DFT results

Compound; Space group; System; expt.; Functional; Remark; Result
CrAsSe; P213; -; -; r2SCAN meta-GGA; -; "vibrational Helmholtz free energy at 50 K 35 meV per atom; vibrational Helmholtz free energy at 100 K 32 meV per atom; vibrational Helmholtz free energy at 200 K 16 meV per atom; vibrational Helmholtz free energy at 298 K -10 meV per atom; vibrational Helmholtz free energy at 600 K -133 meV per atom; vibrational Helmholtz free energy at 1000 K -355 meV per atom"
Y2ScNi2Bi5; P3m1; -; -; r2SCAN+rVV10; the magnetic order is undecided; "largest local moment 0.10 μ_B; magnetization 0.00 T; absolute spin polarisation at the Fermi level 9 %; lowest energy among non-FM spin configurations, referenced to FM 1 meV per magnetic atom"
Ba3Ga3TaSi2O14; P321; -; -; r2SCAN meta-GGA; -; "u_rms of Ba along c at 298 K 0.087 Å; root mean square atomic displacement (Ba, ⊥ c, 298 K) 0.084 Å; u_rms of Ga along c at 298 K 0.070 Å; root mean square atomic displacement (Ga, ⊥ c, 298 K) 0.074 Å; u_rms of Ta along c at 298 K 0.065 Å; root mean square atomic displacement (Ta, ⊥ c, 298 K) 0.071 Å"
SrTcMnP2; I-4m2; -; -; r2SCAN meta-GGA; -; "worst-axis ρ_0λ 56.5 ×10⁻¹⁶ Ω m²; charge-current spin polarization P_j -12 %"
Cu2ZrTe2Se; C2/m; -; -; HSE06 hybrid DFT; -; theoretical electronic band gap 0.70 eV
Zr3W; Immm; -; -; r2SCAN meta-GGA; -; "transverse acoustic velocity v_T in polycrystalline form 2.310 km/s; θ_D^el 278.4 K"
CdZnGeO4; Cm; neutral vacant Ge site (VGe) (6-fold site), 28-atom supercell; -; GAM; -; "theoretical maximum bandgap in the neighbourhood of the Fermi energy 0.584 eV; theoretical E_LUMO − E_HOMO 0.028 eV"
NbHSe2; R3m; -; -; r2SCAN+rVV10; -; theoretical minimum direct energy gap 2.16 eV
CaMnO3; R-3; -; -; r2SCAN+U; -; "convex hull distance ΔE_hull 52 meV per atom; calculated density 4.12 g/cm3"
La2BC2; C2/m; -; -; r2SCAN meta-GGA; -; "ħω_p 4.03 eV; root-mean-square Fermi velocity 6.14 ×10⁵ m/s; ρ_0λ product 19.2 ×10⁻¹⁶ Ω m²; min. plasma freq. 3.59 eV; largest principal value of ω_p 4.73 eV; ρ_0λ along the best axis 13.9 ×10⁻¹⁶ Ω m²"
RbNaMnBr4; P21/m; -; -; HSE06 hybrid DFT; -; theoretical electronic band gap 4.62 eV
C54-TiSi2; -; -; -; r2SCAN meta-GGA; -; "spectral bandwidth of optical hyperbolicity 0.00 eV; C* 4; perceptual lightness L* 75; CIELAB red–green component -1; CIELAB yellow-blue coordinate b* 3; minimum plasma energy over polarizations 5.07 eV"
(100)-oriented ZrS2 surface; P21/m; 9.6 Å thick film; bulk ZrS2 (phase not stated): band gap = 1.68 eV (single crystal, 298 K, indirect, E perpendicular to c, optical transmission); optB88-vdW; -; theoretical electronic band gap 1.10 eV
Ge6Se5Te; C2/m; -; -; BLYP; -; theoretical electronic band gap 0.60 eV
Ba2Mg2Zn; C2/c; -; -; r2SCAN meta-GGA; -; "principal EFG component V_zz at the Ba site -4.29 ×10²¹ V/m²; EFG asymmetry parameter η at the Ba site 0.83; Ba quadrupolar coupling magnitude 24.5 MHz; highest nuclear quadrupole resonance frequency of barium 13.6 MHz; principal EFG component V_zz at the Mg site -0.74 ×10²¹ V/m²; EFG asymmetry parameter η at the Mg site 0.96"
RhV2S4; C2/m; -; -; r2SCAN meta-GGA; -; "ħω_p 1.77 eV; root-mean-square Fermi velocity 2.06 ×10⁵ m/s; ρ_0λ product 34.4 ×10⁻¹⁶ Ω m²; min. plasma freq. 1.47 eV; largest principal value of ω_p 1.94 eV; ρ_0λ along the best axis 29.4 ×10⁻¹⁶ Ω m²"
TiO; Pm-3m; -; TiO (phase not stated): formation enthalpy = -542.7 kJ/mol (298.15 K); r2SCAN meta-GGA; -; formation enthalpy -2.66 eV per atom
Sc6Ga2Al; Immm; -; -; r2SCAN meta-GGA; -; "mean Bader charge on scandium atoms 1.13 e; mean Bader charge on gallium atoms -2.18 e; mean Bader charge on aluminum atoms -2.43 e"
MnNiSe2; P-4m2; -; -; rVV10; -; min. optical phonon freq. at Γ (imag. as negative) 119.3 1/cm
Sc2AuGe; P21/m; -; -; r2SCAN meta-GGA; -; formation enthalpy -0.86 eV per atom
Rb2Pd3Se4; Fddd; Rb antisite on the Pd site (RbPd), Wyckoff position 8a at (0.12, 0.12, 0.12), chemical potentials most favourable to the defect; -; r2SCAN+rVV10 with HSE06 band edges; -; "defect formation energy at the valence band maximum (q = +1) 3.15 eV; defect formation energy at the valence band maximum (q = 0) 2.65 eV; defect formation energy at the valence band maximum (q = -1) 3.32 eV"
WPt2Cu; P4/mmm; -1.5% biaxial strain in the (100) plane; -; HSE06 hybrid DFT; without LO-TO splitting; top zone-centre optical mode 228 1/cm
C12H10MgO5S; C2/c; -; -; r2SCAN+rVV10; -; "in-plane electron mass 2.8 m0; electron density-of-states effective mass 4.7 m0; electron effective density of states (Nc) at room temperature 2.6e+20 per cm³; gap to the next-higher conduction band 0.03 eV; hole effective mass 3.4 m0; in-plane hole effective mass m*_h,∥ 2.8 m0"
1T-ZrSe2; P-3m1; Al on Zr's site, in the growth that favours it most; -; r2SCAN+rVV10 with HSE06 band edges; -; midgap formation energy 0.73 eV